Simulation summary

Formula  Space group  Theory  Electronic specific heat coefficient C_el/T [mJ/(mol K²)]
RuZr2N3  P-3m1, #164  PBEsol+DMFT  5.046